Q: What does r2SCAN+rVV10 give for C₁₀H₁₂FeN₆O₂PdS₄ in P1̄, triclinic?
A: The vibrational free energy (50 K) is 174 meV/atom, the vibrational free energy (100 K) is 172 meV/atom, the vibrational free energy (200 K) is 163 meV/atom, the vibrational free energy (298 K) is 149 meV/atom, the vibrational free energy (600 K) is 81 meV/atom and the vibrational free energy (1000 K) is -50 meV/atom.

Task: estimate the r2SCAN+rVV10 result for Tl₂Au₂P₂Se₆ in C2/m, monoclinic.
Answer: vibrational free energy (50 K) 25 meV/atom, vibrational free energy (100 K) 16 meV/atom, vibrational free energy (200 K) -16 meV/atom, vibrational free energy (298 K) -57 meV/atom, vibrational free energy (600 K) -229 meV/atom and vibrational free energy (1000 K) -515 meV/atom

Task: estimate the r2SCAN result for LaScS₃ in Pnma, orthorhombic.
Answer: vibrational free energy (50 K) 36 meV/atom, vibrational free energy (100 K) 33 meV/atom, vibrational free energy (200 K) 16 meV/atom, vibrational free energy (298 K) -10 meV/atom, vibrational free energy (600 K) -135 meV/atom and vibrational free energy (1000 K) -358 meV/atom

Q: What does r2SCAN+U give for gamma-cobalt orthosilicate?
A: The vibrational free energy (50 K) is 79 meV/atom, the vibrational free energy (100 K) is 78 meV/atom, the vibrational free energy (200 K) is 72 meV/atom, the vibrational free energy (298 K) is 59 meV/atom, the vibrational free energy (600 K) is -14 meV/atom and the vibrational free energy (1000 K) is -164 meV/atom.

Task: estimate the r2SCAN result for CuMgZn2Se4 in I-42m.
Answer: vibrational free energy (50 K) 28 meV/atom, vibrational free energy (100 K) 23 meV/atom, vibrational free energy (200 K) 2 meV/atom, vibrational free energy (298 K) -31 meV/atom, vibrational free energy (600 K) -174 meV/atom and vibrational free energy (1000 K) -423 meV/atom

Q: What does r2SCAN give for NdHo₃S₆ in P2₁/m, monoclinic?
A: The vibrational free energy (50 K) is 34 meV/atom, the vibrational free energy (100 K) is 30 meV/atom, the vibrational free energy (200 K) is 12 meV/atom, the vibrational free energy (298 K) is -16 meV/atom, the vibrational free energy (600 K) is -145 meV/atom and the vibrational free energy (1000 K) is -376 meV/atom.

Task: estimate the r2SCAN result for CsMgH3 in R-3m.
Answer: vibrational free energy (50 K) 105 meV/atom, vibrational free energy (100 K) 102 meV/atom, vibrational free energy (200 K) 91 meV/atom, vibrational free energy (298 K) 75 meV/atom, vibrational free energy (600 K) -2 meV/atom and vibrational free energy (1000 K) -152 meV/atom

Q: What does r2SCAN give for HfMnSi in Pnma, orthorhombic?
A: The vibrational free energy (50 K) is 42 meV/atom, the vibrational free energy (100 K) is 40 meV/atom, the vibrational free energy (200 K) is 26 meV/atom, the vibrational free energy (298 K) is 2 meV/atom, the vibrational free energy (600 K) is -111 meV/atom and the vibrational free energy (1000 K) is -319 meV/atom.

Task: estimate the r2SCAN+U result for ZnGaVO₄ in C2/m, monoclinic.
Answer: vibrational free energy (50 K) 68 meV/atom, vibrational free energy (100 K) 67 meV/atom, vibrational free energy (200 K) 60 meV/atom, vibrational free energy (298 K) 46 meV/atom, vibrational free energy (600 K) -34 meV/atom and vibrational free energy (1000 K) -195 meV/atom

Q: What does r2SCAN+rVV10 give for KAs₄O₆Cl in P6/mmm, hexagonal?
A: The vibrational free energy (50 K) is 58 meV/atom, the vibrational free energy (100 K) is 55 meV/atom, the vibrational free energy (200 K) is 39 meV/atom, the vibrational free energy (298 K) is 15 meV/atom, the vibrational free energy (600 K) is -94 meV/atom and the vibrational free energy (1000 K) is -295 meV/atom.

Task: estimate the r2SCAN+rVV10 result for LiCSO3F3 in P21/c.
Answer: vibrational free energy (50 K) 96 meV/atom, vibrational free energy (100 K) 93 meV/atom, vibrational free energy (200 K) 82 meV/atom, vibrational free energy (298 K) 64 meV/atom, vibrational free energy (600 K) -20 meV/atom and vibrational free energy (1000 K) -182 meV/atom

Q: What does r2SCAN give for Al₃O₄F in Cc, monoclinic?
A: The vibrational free energy (50 K) is 89 meV/atom, the vibrational free energy (100 K) is 88 meV/atom, the vibrational free energy (200 K) is 85 meV/atom, the vibrational free energy (298 K) is 76 meV/atom, the vibrational free energy (600 K) is 17 meV/atom and the vibrational free energy (1000 K) is -115 meV/atom.

Q: What does r2SCAN give for Ba₂TiO₃(TeO₃) in R3, rhombohedral?
A: The vibrational free energy (50 K) is 50 meV/atom, the vibrational free energy (100 K) is 47 meV/atom, the vibrational free energy (200 K) is 31 meV/atom, the vibrational free energy (298 K) is 7 meV/atom, the vibrational free energy (600 K) is -106 meV/atom and the vibrational free energy (1000 K) is -313 meV/atom.

Task: estimate the r2SCAN result for FeCoAl₁₂ in Amm2, orthorhombic.
Answer: vibrational free energy (50 K) 47 meV/atom, vibrational free energy (100 K) 45 meV/atom, vibrational free energy (200 K) 34 meV/atom, vibrational free energy (298 K) 14 meV/atom, vibrational free energy (600 K) -89 meV/atom and vibrational free energy (1000 K) -283 meV/atom

Task: estimate the r2SCAN+U result for Ga₂CrMoO₆ in C2/c, monoclinic.
Answer: vibrational free energy (50 K) 74 meV/atom, vibrational free energy (100 K) 73 meV/atom, vibrational free energy (200 K) 65 meV/atom, vibrational free energy (298 K) 52 meV/atom, vibrational free energy (600 K) -25 meV/atom and vibrational free energy (1000 K) -182 meV/atom

Task: estimate the r2SCAN+U result for MnP₂O₈ in C2/c, monoclinic.
Answer: vibrational free energy (50 K) 98 meV/atom, vibrational free energy (100 K) 97 meV/atom, vibrational free energy (200 K) 91 meV/atom, vibrational free energy (298 K) 80 meV/atom, vibrational free energy (600 K) 14 meV/atom and vibrational free energy (1000 K) -123 meV/atom

Task: estimate the r2SCAN result for calcium magnesium silicide (CaMgSi) in Pnma, orthorhombic.
Answer: vibrational free energy (50 K) 38 meV/atom, vibrational free energy (100 K) 36 meV/atom, vibrational free energy (200 K) 22 meV/atom, vibrational free energy (298 K) -2 meV/atom, vibrational free energy (600 K) -117 meV/atom and vibrational free energy (1000 K) -329 meV/atom

Q: What does r2SCAN+rVV10 give for laitakarite (Bi4Se3) in R-3m?
A: The vibrational free energy (50 K) is 15 meV/atom, the vibrational free energy (100 K) is 6 meV/atom, the vibrational free energy (200 K) is -27 meV/atom, the vibrational free energy (298 K) is -72 meV/atom, the vibrational free energy (600 K) is -255 meV/atom and the vibrational free energy (1000 K) is -558 meV/atom.

Task: estimate the r2SCAN result for SrZrSi₂O₇ in P2₁/c, monoclinic.
Answer: vibrational free energy (50 K) 83 meV/atom, vibrational free energy (100 K) 82 meV/atom, vibrational free energy (200 K) 74 meV/atom, vibrational free energy (298 K) 59 meV/atom, vibrational free energy (600 K) -19 meV/atom and vibrational free energy (1000 K) -175 meV/atom

Q: What does r2SCAN give for K₂Y₄Cu₄Se₉ in C2/m, monoclinic?
A: The vibrational free energy (50 K) is 23 meV/atom, the vibrational free energy (100 K) is 18 meV/atom, the vibrational free energy (200 K) is -6 meV/atom, the vibrational free energy (298 K) is -41 meV/atom, the vibrational free energy (600 K) is -193 meV/atom and the vibrational free energy (1000 K) is -454 meV/atom.

Q: What does r2SCAN give for Sr₂AgSbO₆ in P2₁/c, monoclinic?
A: The vibrational free energy (50 K) is 59 meV/atom, the vibrational free energy (100 K) is 57 meV/atom, the vibrational free energy (200 K) is 46 meV/atom, the vibrational free energy (298 K) is 26 meV/atom, the vibrational free energy (600 K) is -70 meV/atom and the vibrational free energy (1000 K) is -255 meV/atom.

Q: What does r2SCAN give for SrMgSbF in P4/nmm, tetragonal?
A: The vibrational free energy (50 K) is 30 meV/atom, the vibrational free energy (100 K) is 26 meV/atom, the vibrational free energy (200 K) is 6 meV/atom, the vibrational free energy (298 K) is -24 meV/atom, the vibrational free energy (600 K) is -161 meV/atom and the vibrational free energy (1000 K) is -402 meV/atom.

Q: What does r2SCAN give for Al2SeO6 in Pnnm?
A: The vibrational free energy (50 K) is 91 meV/atom, the vibrational free energy (100 K) is 91 meV/atom, the vibrational free energy (200 K) is 87 meV/atom, the vibrational free energy (298 K) is 78 meV/atom, the vibrational free energy (600 K) is 20 meV/atom and the vibrational free energy (1000 K) is -109 meV/atom.

Q: What does r2SCAN give for InGa3O6 in Cm?
A: The vibrational free energy (50 K) is 68 meV/atom, the vibrational free energy (100 K) is 67 meV/atom, the vibrational free energy (200 K) is 57 meV/atom, the vibrational free energy (298 K) is 41 meV/atom, the vibrational free energy (600 K) is -45 meV/atom and the vibrational free energy (1000 K) is -214 meV/atom.

Q: What does r2SCAN+rVV10 give for SrTe2 in I4/mcm?
A: The vibrational free energy (50 K) is 16 meV/atom, the vibrational free energy (100 K) is 8 meV/atom, the vibrational free energy (200 K) is -23 meV/atom, the vibrational free energy (298 K) is -66 meV/atom, the vibrational free energy (600 K) is -242 meV/atom and the vibrational free energy (1000 K) is -536 meV/atom.

Task: estimate the r2SCAN result for PtSnS in Pca2₁, orthorhombic.
Answer: vibrational free energy (50 K) 35 meV/atom, vibrational free energy (100 K) 31 meV/atom, vibrational free energy (200 K) 14 meV/atom, vibrational free energy (298 K) -13 meV/atom, vibrational free energy (600 K) -140 meV/atom and vibrational free energy (1000 K) -368 meV/atom

Q: What does r2SCAN give for Cr₄SnSe₈ in R3̄m, rhombohedral?
A: The vibrational free energy (50 K) is 27 meV/atom, the vibrational free energy (100 K) is 22 meV/atom, the vibrational free energy (200 K) is 0.0 meV/atom, the vibrational free energy (298 K) is -32 meV/atom, the vibrational free energy (600 K) is -177 meV/atom and the vibrational free energy (1000 K) is -428 meV/atom.

Q: What does r2SCAN+U give for iron cobaltite (Co₂FeO₄) in Imma, orthorhombic?
A: The vibrational free energy (50 K) is 72 meV/atom, the vibrational free energy (100 K) is 71 meV/atom, the vibrational free energy (200 K) is 64 meV/atom, the vibrational free energy (298 K) is 51 meV/atom, the vibrational free energy (600 K) is -24 meV/atom and the vibrational free energy (1000 K) is -179 meV/atom.

Q: What does r2SCAN+rVV10 give for Ga₂AlTe₃ in C2/m, monoclinic?
A: The vibrational free energy (50 K) is 27 meV/atom, the vibrational free energy (100 K) is 21 meV/atom, the vibrational free energy (200 K) is -3 meV/atom, the vibrational free energy (298 K) is -38 meV/atom, the vibrational free energy (600 K) is -189 meV/atom and the vibrational free energy (1000 K) is -449 meV/atom.

Q: What does r2SCAN+U give for NaNi(SO4)F·2H2O in P21/m?
A: The vibrational free energy (50 K) is 147 meV/atom, the vibrational free energy (100 K) is 146 meV/atom, the vibrational free energy (200 K) is 138 meV/atom, the vibrational free energy (298 K) is 125 meV/atom, the vibrational free energy (600 K) is 55 meV/atom and the vibrational free energy (1000 K) is -83 meV/atom.

Q: What does r2SCAN give for LaMg2MnN4 in Pmn21?
A: The vibrational free energy (50 K) is 69 meV/atom, the vibrational free energy (100 K) is 68 meV/atom, the vibrational free energy (200 K) is 59 meV/atom, the vibrational free energy (298 K) is 44 meV/atom, the vibrational free energy (600 K) is -40 meV/atom and the vibrational free energy (1000 K) is -205 meV/atom.

Task: estimate the r2SCAN result for bismuth metasilicate (Bi₂SiO₅) in C2/c, monoclinic.
Answer: vibrational free energy (50 K) 65 meV/atom, vibrational free energy (100 K) 62 meV/atom, vibrational free energy (200 K) 48 meV/atom, vibrational free energy (298 K) 26 meV/atom, vibrational free energy (600 K) -76 meV/atom and vibrational free energy (1000 K) -267 meV/atom